Computed values

## V$_2$IrSe$_6$ [P$\bar{1}$, No. 2]
r2SCAN+rVV10 results
monolayer work function: 5.49 eV
single-layer total magnetization: 2 μB per formula unit
layer thickness z$_{max}$ − z$_{min}$ from atomic coordinates: 3.61 angstrom
interlayer distance in the bulk crystal: 6.12 angstrom
shortest interlayer contact: 3.53 angstrom